Simulation summary

Compound; Space group; System; Functional; Volume [Å³/atom]
TaZrVN3; P-6; -; SevenNet-0 (machine-learned potential); 11.4
NbPS6; I41/acd; -; r²SCAN+rVV10; 26.2
Rb2AsAgCl6; Fm-3m; -; DFT (r2SCAN); 27.4
Mg2CrTaN4; P2/m; -; DFT-PBEsol; 9.8
Mg2Nb2Se7; C2/m; -; r²SCAN+rVV10; 28.0
Na2InGaH4; Amm2; -; DFT (r2SCAN); 16.1
Fe5Co2Ni; I4/mmm; -; PET-OMat-S (machine-learned potential); 11.5
cubic double perovskite Sr2AlNbO6; -; uniaxially strained by +3% along [111]; PET-MAD-S 1.6+D3(BJ) (machine-learned potential); 11.9